Computed values

Calculations on clinopyroxene magnesium metagermanate (C2/c, monoclinic) with r2SCAN+rVV10 yield a unit-cell volume of 430.4 Å³ and a number of atoms in the cell of 40.